DFT results

Calculations on corundum-type Mg4Ta2O9 (No. 165) with the study of doping limits (r2SCAN, against HSE06's band edges) yield an n-type doping limit below the CBM of 0.47 eV. Calculations on Zr3TiSb4 (No. 146) with DFT-r2SCAN yield a Fermi-level density of states of 0.47 per eV per atom. Calculations on MnCo2Ga4 (No. 123) with DFT-r2SCAN yield a formation energy per atom of -0.19 eV per atom. Calculations on a PbFI/In2Se3-oct van der Waals heterostructure with r2SCAN+rVV10 yield an E_bind of 10.9 meV/Å^2 and a d_int of 3.63 Å. With r2SCAN+rVV10 with HSE06 band edges, we obtain for the cubic LiCl(100)/cubic LaN(100) heterojunction a VBM of LiCl relative to LaN of -3.21 eV and a CBM of LiCl relative to LaN of 4.04 eV. Calculations on Cl_Se (site 2 of 2) in La4SbSe3 (No. 47) (1/12 substitution) with DFT-HSE06 yield a substitutional energy of 1.11 eV. Calculations on orthorhombic CaHfO3 (No. 62) with DFT-r2SCAN yield a density ρ of 6.99 g/cm³, a formation energy ΔEcp relative to the most competing phases of -38 meV per atom and a cohesive energy of 7.07 eV per atom. Calculations on CaLaTi2O6 (No. 7) with r2SCAN+U yield a depth of the other spin channel's band edge below the valence band maximum of 3.16 eV and a width of the fully spin-polarized energy window above the CBM of 0.30 eV. Calculations on RbNaSiF6 (No. 149) with r2SCAN shifted to the HSE06 gap yield an absorption threshold for vertical transitions at α = 1 μm⁻¹ of 9.70 eV, a calculated absorption threshold measured from the band-gap energy of 0.70 eV, an absorption threshold for vertical transitions at α = 10 μm⁻¹ of 10.17 eV, an α at 589 nm (direct transitions only) of 0.00 per μm and a limiting efficiency of a 0.5-micrometre-thick solar cell based on the direct absorption spectrum of 0.0 %. Calculations on SrIrPdGaSn (No. 129) with DFT-r2SCAN yield a bare Drude plasma energy of 4.30 eV, a lowest bare plasma energy over all polarisations of 3.63 eV, a lowest plasmon frequency of 12.62 eV, a −Re(ε)/Im(ε) at a wavelength of 633 nm of 0.34, a percentage of solar radiation absorbed by an opaque slab of 39 % and a daylight transmittance of a 10 nm film of 33 %. Calculations on MnCoPt6 (C2/m) with DFT-r2SCAN yield a saturation magnetization of 0.81 T and a Fermi-level spin polarization of -22 %. Calculations on CaP3 (No. 2) with DFT-r2SCAN (remark: metallic, and in good metals electrons carry most of the heat) yield a bulk modulus divided by modulus of rigidity of 1.69, a longitudinal sound velocity of 6.01 km/s, a transverse elastic wave velocity vt of 3.45 km/s, an average sound velocity of 3.84 km/s, a Debye temperature of 419 K and a minimum phonon thermal conductivity of 0.97 W/mK. With DFT-PBEsol, we obtain for Sc2ZrPdPt2 (No. 15) (remark: without LO-TO splitting) a top zone-centre optical mode of 238 1/cm. With DFT-PBEsol, we obtain for Hf2ZnN (No. 166) (-1.2% isotropic strain within the (0001) plane) (remark: without LO-TO splitting) a top zone-centre optical mode of 557 1/cm. With PBEsol+D3(BJ), we obtain for Cu2HgGeS2Te2 (No. 42) (+1.6% isotropic strain within the (010) plane) a volume per atom of 23.2 Å³/atom. With DFT-r2SCAN, we obtain for TaV2Ga (P4/mmm) an absolute value of the nuclear quadrupole coupling constant of vanadium of 5.01 MHz, a maximum vanadium nuclear quadrupole resonance (NQR) frequency of 0.978 MHz, an EFG Vzz (Ga) of 3.80 ×10²¹ V/m², an asymmetry parameter of the electric field gradient at Ga of 0.00, an absolute value of the nuclear quadrupole coupling constant of gallium of 15.7 MHz and a maximum gallium nuclear quadrupole resonance (NQR) frequency of 7.85 MHz.